Simulation summary

Within r2SCAN+rVV10, CsMnBi (P4/nmm) is found to have a net moment per formula unit of 0.00 μB. Within DFT-r2SCAN, In$_3$AlP$_4$ (I$\bar{4}$2m, No. 121) is found to have a net moment per formula unit of 0.00 μB.